DFT results

At the r²SCAN level, NiScSi (No. 62) shows an electron–phonon coupling constant λ of 0.36, a share of the total EPC constant due to the three lowest-frequency phonon branches of 25 %, a critical temperature for superconductivity of 0.14 K, a superconducting critical temperature Tc (anisotropic calculation) of 0.16 K, a McMillan Tc of 0.16 K and an Allen–Dynes Tc of 0.17 K. At the PBEsol + SOC level, Nb3SnS6 (No. 182) shows an electron–phonon coupling constant λ of 0.27, a share of the total EPC constant due to the three lowest-frequency phonon branches of 3 %, a critical temperature for superconductivity of 0.00 K, a superconducting critical temperature Tc (anisotropic calculation) of 0.00 K, a γ (with electron-phonon mass enhancement) of 8.8 mJ/(K² mol of formula units) and a Fermi-level density of states g(EF) summed over spin of 0.29 per eV per atom. At the r²SCAN level, L12 Rh3Sc shows an electron–phonon coupling constant λ of 0.44, a share of the total EPC constant due to the three lowest-frequency phonon branches of 29 %, a critical temperature for superconductivity of 0.64 K, a superconducting critical temperature Tc (anisotropic calculation) of 0.90 K, a McMillan Tc of 0.72 K and an Allen–Dynes Tc of 0.73 K. According to r²SCAN, Cd2Ca (No. 194) has an electron–phonon coupling constant λ of 0.29, a share of the total EPC constant due to the three lowest-frequency phonon branches of 11 %, a critical temperature for superconductivity of 0.00 K, a superconducting critical temperature Tc (anisotropic calculation) of 0.00 K, a γ (with electron-phonon mass enhancement) of 3.7 mJ/(K² mol of formula units) and a Fermi-level density of states g(EF) summed over spin of 0.40 per eV per atom. According to r²SCAN, Ga5Mg2 (No. 139) has an electron–phonon coupling constant λ of 0.38, a share of the total EPC constant due to the three lowest-frequency phonon branches of 20 %, a critical temperature for superconductivity of 0.14 K, a superconducting critical temperature Tc (anisotropic calculation) of 0.16 K, a McMillan Tc of 0.17 K and an Allen–Dynes Tc of 0.17 K. According to r²SCAN, Sc4S3 (No. 65) has an electron–phonon coupling constant λ of 0.36, a share of the total EPC constant due to the three lowest-frequency phonon branches of 22 %, a critical temperature for superconductivity of 0.14 K, a superconducting critical temperature Tc (anisotropic calculation) of 0.26 K, a McMillan Tc of 0.16 K and an Allen–Dynes Tc of 0.16 K.